Within DFT (r2SCAN), ScRhZn4 (space group #216) (under uniaxial strain of +2.4% in the [001] direction) is found to have an atomic volume of 14.5 Å3/atom.
Co2Ni3Pt2 (space group #12) was studied in DFT (r2SCAN), where its atomic volume equals 12.2 Å3/atom.
Within r²SCAN+rVV10, In2Si9C9O4 (space group #156) (NM calculation) is found to have an atomic volume of 10.8 Å3/atom.
Within DFT (r2SCAN), La8CoNi2 (space group C2/m) is found to have an atomic volume of 30.9 Å3/atom.
Within hybrid DFT (HSE06), La2Ni2SnSiAs2 (space group #99) (+1% equibiaxial strain in (001)) is found to have an atomic volume of 21.8 Å3/atom.
Ga2Al5As4Sb3 (space group #160) was studied in LC-ωPBE, where its atomic volume equals 24.4 Å3/atom.
Within revTPSS, Sc2IrCo (space group P4/mmm) is found to have an atomic volume of 15.8 Å3/atom.
Within DFT (r2SCAN), Mo2RuAl4B2 (space group #65) is found to have an atomic volume of 12.3 Å3/atom.